La₄FeSb₂Se₁₀ (Pbcm); r²SCAN+rVV10, corrected for spin-orbit coupling; calculated band gap Eg: 0.3 eV
Nb-Ni-Rh-Zn compound NbNiRhZn (F4̄3m); r2SCAN meta-GGA; hull distance: 80 meV per atom; cohesive energy Ec: 4.85 eV/atom; D_calc: 9.49 g/cm^3
V-Mn-Fe compound VMnFe₆ (Pm3̄); r2SCAN meta-GGA; wavelength of the reflectance dip: 400 nm; reflectivity at the dip: 53 %
niobium tungsten carbide Nb₃WC₄ (Pmmn); DFT (PBEsol); ΔEf: -0.5 eV/atom
CaMoO₄(001)/monoclinic HfZrO₄(001) [ferroelectric hafnia (100)] stack; r²SCAN+rVV10 with HSE06 band edges; hole barrier from CaMoO₄ into HfZrO₄: -0.618 eV; electron barrier from HfZrO₄ into CaMoO₄: -1.52 eV
P63/mmc V2AlC(0001) on I-42m Zr3GeO8(101); r²SCAN+rVV10; shortest interatomic distance across the interface: 1.97 Å; interface dipole potential step ΔV: 2.28 eV
C₂₈H₂₀CuN₆O₈S₂ (P1̄); r²SCAN+rVV10; absolute difference between majority- and minority-spin VBM energies: 0.03 eV; conduction band edge splitting ΔEc between spin channels: 0.01 eV
Ti₃Pd₃GeSi₂ (P6̄2m); r2SCAN meta-GGA; cell volume per atom: 15 A^3/atom
Ba-Pd compound Ba₂Pd₁₇ (R3̄m); r2SCAN meta-GGA; free-carrier plasma frequency: 2.37 eV; rms Fermi velocity ⟨v_F²⟩^(1/2): 1.77 ×10⁵ m/s; ρλ: 17.7 ×10⁻¹⁶ Ω m²; smallest principal plasma frequency: 2.22 eV; maximum plasma frequency: 2.43 eV; ρ × λ (best axis): 17.3 ×10⁻¹⁶ Ω m²
Co3Cu5 (P4/mmm); DFT (PBEsol) (remark: the magnetic order is undecided); net magnetization: 0.6 μ_B/atom
lanthanum iridium germanide La₆Ir₃Ge (P2₁/m); r2SCAN meta-GGA; product of resistivity and electron mean free path along the least favourable axis: 57.8 ×10⁻¹⁶ Ω m²
aluminate sodalite Sr₄Al₆WO₁₆ (I4̄3m); r2SCAN meta-GGA; bulk modulus B: 86 GPa